Simulation summary

CaLu2AlO (P4/mmm, no. 123) by DFT-LDA → volume of the unit cell (5 atoms) 94.62 Å³, volume per atom 18.92 Å³
Ti2CGa MAX phase by PET-MAD-S 1.6 (machine-learned potential) → volume of the conventional unit cell (Z = 2) 109.1 Å³
Na3OsO4(OH)2 (P21/m) by r2SCAN meta-GGA → unit cell volume 274.8 Å³, number of formula units Z 2
Cs2InBiBr6 (Fm-3m) by r2SCAN meta-GGA → volume of the unit cell 1646 Å³, number of atoms in the cell 40
Ba2InSbSe5 (Cmc2_1, no. 36) by MACE-MPA-0 (machine-learned potential) → unit cell volume 1127 Å³, number of formula units Z 4
Co3Ag2Ni3 (P3m1, no. 156) by r²SCAN+rVV10 → unit cell volume (8 atoms) 97.88 Å³, volume per atom 12.24 Å³
Cs2Mg5(BF4)12 (P-1, no. 2) by r2SCAN meta-GGA → unit cell volume (Z = 1) 1056 Å³
V3Ge2Sn (Imm2) by PET-OMat-S (machine-learned potential) (remark: doubtful: it relaxed to a cell whose proportions differ from the given one's by over 8%) → unit cell volume 217.8 Å³, number of formula units Z 2
Cs2HgGeSe4 (I-42m, no. 121) by DFT (PBEsol) → conventional cell volume 505.2 Å³, number of atoms in the cell 16
B2NP (P-4m2, no. 115) by mBEEF → conventional cell volume 68.24 Å³, number of atoms in the cell 8
ScNiPt6 (P4/mmm) by r2SCAN meta-GGA → unit-cell volume 120.6 Å³, number of formula units Z 1
Pb5Ge6C (Pm, no. 6) by r2SCAN meta-GGA → conventional cell volume 306.3 Å³, number of formula units Z 1
LaTiO3 (R-3c, no. 167) by DFT (PBEsol) → unit-cell volume (hexagonal axes, 30 atoms) 359.7 Å³
NiSb2 (Fm-3m, no. 225) by r2SCAN meta-GGA → unit-cell volume (12 atoms) 257.9 Å³
AlTi4Se8 (F-43m, no. 216) by r2SCAN meta-GGA → unit-cell volume 1155 Å³, number of atoms in the cell 52, volume per atom 22.21 Å³
orthorhombic Lu2W3O12 by r2SCAN meta-GGA → unit cell volume (Z = 4) 1374 Å³